Calculated properties

- Mg2Ga2Se5 (P-3m1): r2SCAN+rVV10 total spin moment 0.00 μB per formula unit
- GdIr5 (P6/mmm, no. 191): r²SCAN magnetic moment 6.89 μB/formula unit
- O6RuSr2Zr (C2/m, no. 12): PBE (remark: another spin order may be lower) total magnetization per formula unit 2.00 μ_B
- Rb2Pt3NpO12 (R-3m): r²SCAN total spin moment 3.00 μB per formula unit
- AgGaS2 (Pmc2_1, no. 26): r²SCAN total spin moment per formula unit 0.00 μB
- MnHfCl6 (R-3): WC (remark: other calculations of this phase find no net moment) magnetic moment 5.00 μB per formula unit
- Ce5P4S (Immm, no. 71): r²SCAN total magnetic moment per formula unit 5.03 μB
- CsPa2S6 (P4/mmm, no. 123): r2SCAN+rVV10 total magnetic moment 0.00 μB/formula unit
- Ag2S4SiZn (Pc, no. 7): HSE06 magnetic moment 0.00 μB per formula unit
- Fe3Ge2 (P-6m2, no. 187): r²SCAN net magnetic moment 6.99 μB/formula unit
- Rh6NiPt (Cmmm): HSE06 (remark: another spin order may be lower) M_tot 3.59 μB per formula unit
- N4SiSr2Zn2 (P2_1/c, no. 14): r²SCAN magnetic moment 0.00 μB/formula unit
- N2Ti5 (C2/c, no. 15): r²SCAN net magnetic moment 0.00 μB/formula unit
- Ca2TiGeO6 (R3): HSE06 total spin moment per formula unit 0.00 μB
- Pt3SSe7V (P3m1, no. 156): r2SCAN+D3(BJ)-ATM (remark: another spin order may be lower) magnetic moment 1.45 μB per formula unit
- Co2La4Sn (Cc, no. 9): r²SCAN total magnetic moment per formula unit 0.00 μB